Simulation summary

[r2SCAN+rVV10] trigonal strontium tin selenide (Sr2SnSe3) (P-3m1, no. 164): unit cell volume (Z = 1) = 177.1 Å³
[r2SCAN+rVV10] PdS2O6F2 (P-3): unit cell volume = 148.7 Å³, number of formula units Z = 1
[DFT-PBE] monoclinic lutetium hafnium oxide (Lu2Hf3O9) (Cm, no. 8): unit cell volume (28 atoms) = 348.6 Å³
[DFT-PBEsol] orthorhombic Hf5Cr intermetallic (Cmmm, no. 65): unit cell volume (12 atoms) = 238.0 Å³, volume per atom = 19.83 Å³
[DFT-r2SCAN] NaCl-type AgI: unit cell volume (Z = 4) = 231.1 Å³
[r2SCAN0] monoclinic Cu2ZnSnSe3S (Cm, no. 8): unit cell volume = 355.1 Å³, number of formula units Z = 2, volume per atom = 22.19 Å³
[DFT-r2SCAN] Y6Fe3Ni (Cm): unit cell volume = 478.6 Å³, number of atoms in the cell = 20
[PET-MAD-S 1.6 (machine-learned potential)] Sb5As3 (Cm) (remark: doubtful: it relaxed to a cell whose proportions differ from the given one's by over 8%): unit cell volume (16 atoms) = 471.6 Å³
[optB86b-vdW] NbMoN2 (P-3m1): unit cell volume (4 atoms) = 41.82 Å³
[MACE-MPA-0 (machine-learned potential)] orthorhombic FeSbO4 (Cmmm, no. 65): unit cell volume = 139.2 Å³, number of atoms in the cell = 12
[r2SCAN+rVV10] monoclinic manganese oxide (Mn2O3) (C2/c, no. 15): unit cell volume (40 atoms) = 404.0 Å³
[PBE+U] monoclinic nickel silver fluoride (Ni2Ag2F7) (C2/m, no. 12): unit cell volume (44 atoms) = 575.5 Å³
[r2SCAN+rVV10] triclinic CaC2As2 (P-1, no. 2): unit cell volume (70 atoms) = 1246 Å³
[DFT-HSE06] LaSF (P4/nmm): unit cell volume = 113.7 Å³, number of atoms in the cell = 6
[DFT-r2SCAN] orthorhombic Li3MgHf8Zr4N16 (Fmm2, no. 42): unit cell volume = 1464 Å³, number of atoms in the cell = 128, volume per atom = 11.44 Å³
[AM05] cubic uranium oxide (UO) (Fm-3m, no. 225): unit cell volume = 109.4 Å³, number of atoms in the cell = 8